Calculated properties

Within DFT (PBEsol), rock-salt titanium nitride (Fm3̄m) is found to have a unit-cell volume (8 atoms) of 74.24 Å³. Mg3Pd5 (Pbam) was studied in DFT (r2SCAN), where its unit-cell volume (Z = 2) equals 245.8 Å³. ferroelectric LiNbO3 (R3c) was studied in AM05, where its unit-cell volume (hexagonal axes, 30 atoms) equals 320.8 Å³. Ag2ZnSiS2Se2 (C2) was studied in DFT (r2SCAN), where its unit-cell volume (16 atoms) equals 356.9 Å³. Within r2SCAN+U, perovskite YTiO₃ (Pnma) is found to have a unit-cell volume (20 atoms) of 232.4 Å³. LaPtAu (P-62m) was studied in DFT (r2SCAN), where its unit-cell volume equals 203.8 Å³, its number of formula units Z equals 3 and its volume per atom equals 22.64 Å³. Ba₄HfZrTi₂O₁₂ (Amm2) was studied in SevenNet-0 (machine-learned potential), where its unit-cell volume equals 574.3 Å³ and its number of formula units Z equals 2. BiSc₂Te₂ (R3̄m) was studied in DFT (r2SCAN), where its unit-cell volume (hexagonal axes, 15 atoms) equals 466.2 Å³. Within DFT (r2SCAN), C15 GdCo₂ is found to have a unit-cell volume of 375.1 Å³, a number of formula units Z of 8 and a volume per atom of 15.63 Å³. Ce₂SF₄ (R3̄m) was studied in r2SCAN+U, where its unit-cell volume (hexagonal axes, Z = 3) equals 331.2 Å³. Within PET-OMAD-S (machine-learned potential), LuCu6Al6 (Immm) is found to have a unit-cell volume (26 atoms) of 363.0 Å³. Nd₂NI₃ (C2/m) was studied in r2SCAN+rVV10, where its unit-cell volume (Z = 4) equals 784.8 Å³ and its volume per atom equals 32.70 Å³.